compound, space group, system, theory, remark, result
bixbyite In2O3, Ia-3, Ge on In's site next to N on O's site, PBE0, the host may rearrange around Ge_In–N_O(+5); Ge_In–N_O(+5) may not be converged, Eb for (Ge(In)–N(O))^{+5} formed from Ge(In)^{+1} + N(O)^{+4} (isolated defects minus complex) -0.92 eV
m-HfO2, -, (La(Hf) + V(O)) complex, HSE, the host may rearrange around La_Hf(+2), Eb for Fermi level at the host's own trapped hole's level (isolated defects minus complex) 0.35 eV
monoclinic O2Zr, "P2_1/c, monoclinic", (Al(Zr) + Sc(Zr)) complex, HSE, the host may rearrange around Al_Zr–Sc_Zr(0), Eb for (Al(Zr)–Sc(Zr))^{0} formed from Al(Zr)^{0} + Sc(Zr)^{0} (isolated defects minus complex) 1.13 eV
diamond cubic Si, -, (Ge(Si) + Si(i)) complex, r²SCAN, -, Eb for (Ge(Si)–Si(i))^{+2} formed from Ge(Si)^{0} + Si(i)^{+2} (isolated defects minus complex) 0.01 eV; Eb for (Ge(Si)–Si(i))^{0} formed from Ge(Si)^{0} + Si(i)^{0} (isolated defects minus complex) 0.01 eV; Eb for (Ge(Si)–Si(i))^{-1} formed from Ge(Si)^{0} + Si(i)^{-1} (isolated defects minus complex) 0.03 eV
HfO4Si, "I4_1/amd, tetragonal", (F(O) + La(Hf)) complex, HSE, the host may rearrange around F_O–La_Hf(-2); the host may rearrange around F_O(-1), Eb for (F(O)–La(Hf))^{-2} formed from F(O)^{-1} + La(Hf)^{-1} (isolated defects minus complex) -0.03 eV
α-Al2O3, R-3c, Ca on Al's site next to Ti on Al's site, HSE, -, "Eb for p-type limit, EF = Ev (isolated defects minus complex) -0.21 eV; Eb for EF = Ev + Eg/2 (isolated defects minus complex) 0.68 eV; Eb for n-type limit, EF = Ec (isolated defects minus complex) -0.35 eV; Eb for neutral pair from neutral constituents (isolated defects minus complex) 3.76 eV"
GaInO4Zn, "P2/m, monoclinic", "(Sn(Ga) + V(In)) complex, alloy with ordered site occupancy", HSE, Sn_Ga–v_In(+2) can rearrange into a lower defect; the host may rearrange around Sn_Ga–v_In(+2); a lower state of Sn_Ga–v_In(+2) may be missing; Sn_Ga–v_In can rearrange into a lower defect; the host may rearrange around v_In(0), "Eb for p-type limit, EF = Ev (isolated defects minus complex) 0.79 eV"
cubic CdTe, -, (In(Cd) + In(Cd)) complex, HSE, -, "Eb for p-type limit, EF = Ev (isolated defects minus complex) -0.30 eV; Eb for EF = Ev + Eg/2 (isolated defects minus complex) -0.30 eV; Eb for n-type limit, EF = Ec (isolated defects minus complex) -0.23 eV; Eb for neutral pair from neutral constituents (isolated defects minus complex) -0.23 eV"
beta-N4Si3, -, (Hf(Si) + V(N)) complex, HSE, -, Eb for (Hf(Si)–V(N))^{+3} formed from Hf(Si)^{0} + V(N)^{+3} (isolated defects minus complex) 1.00 eV; Eb for (Hf(Si)–V(N))^{+1} formed from Hf(Si)^{0} + V(N)^{+1} (isolated defects minus complex) 1.57 eV; Eb for (Hf(Si)–V(N))^{0} formed from Hf(Si)^{0} + V(N)^{0} (isolated defects minus complex) 2.27 eV; Eb for (Hf(Si)–V(N))^{-1} formed from Hf(Si)^{0} + V(N)^{-1} (isolated defects minus complex) 2.33 eV; Eb for (Hf(Si)–V(N))^{-2} formed from Hf(Si)^{-1} + V(N)^{-1} (isolated defects minus complex) 2.25 eV; Eb for (Hf(Si)–V(N))^{-3} formed from Hf(Si)^{-1} + V(N)^{-2} (isolated defects minus complex) 1.80 eV
quartz (O2Si), "P3_221, trigonal", (C(Si) + F(i)) complex, HSE, C_Si–F_i(0) can rearrange into a lower defect; C_Si–F_i can rearrange into a lower defect; F_i can rearrange into a lower defect, Eb for (C(Si)–F(i))^{0} formed from C(Si)^{0} + F(i)^{0} (isolated defects minus complex) 1.04 eV
4H-CSi, -, (As(Si) + V(Si)) complex, HSE, As_Si–v_Si(+1) can rearrange into a lower defect; As_Si–v_Si can rearrange into a lower defect; v_Si can rearrange into a lower defect, Eb for (As(Si)–V(Si))^{+1} formed from As(Si)^{+1} + V(Si)^{0} (isolated defects minus complex) 0.01 eV
ordered Hf0.5Zr0.5O2, "Pc, monoclinic", "(F(O) + Ti(Hf)) complex, alloy with ordered site occupancy", PBE0, -, Eb for (F(O)–Ti(Hf))^{+2} formed from F(O)^{+1} + Ti(Hf)^{+1} (isolated defects minus complex) 0.17 eV; Eb for (F(O)–Ti(Hf))^{+1} formed from F(O)^{+1} + Ti(Hf)^{0} (isolated defects minus complex) 0.17 eV; Eb for (F(O)–Ti(Hf))^{0} formed from F(O)^{+1} + Ti(Hf)^{-1} (isolated defects minus complex) 0.50 eV; Eb for (F(O)–Ti(Hf))^{-1} formed from F(O)^{+1} + Ti(Hf)^{-2} (isolated defects minus complex) 0.78 eV
zinc-blende Si0.5Ge0.5, -, "(V(Si) + F(i)) complex, alloy with ordered site occupancy", HSE, v_Si–F_i(-2) can rearrange into a lower defect; F_i can rearrange into a lower defect, "Eb for n-type limit, EF = Ec (isolated defects minus complex) 0.51 eV"
beta-Ga2O3, C2/m, Li on Ga's site next to S on O's site, PBE0, Li_Ga–S_O(+4) has rearranged away from the named sites; S_O(+4) may not be converged; the host may rearrange around S_O(+4), Eb for (Li(Ga)–S(O))^{+4} formed from Li(Ga)^{0} + S(O)^{+4} (isolated defects minus complex) 6.43 eV
wurtzite OZn, -, (Li(Zn) + V(Zn)) complex, PBE0, Li_Zn probably holds its hole too weakly here, Eb for (Li(Zn)–V(Zn))^{-2} formed from Li(Zn)^{-1} + V(Zn)^{-1} (isolated defects minus complex) 0.02 eV; Eb for (Li(Zn)–V(Zn))^{-3} formed from Li(Zn)^{-1} + V(Zn)^{-2} (isolated defects minus complex) -0.91 eV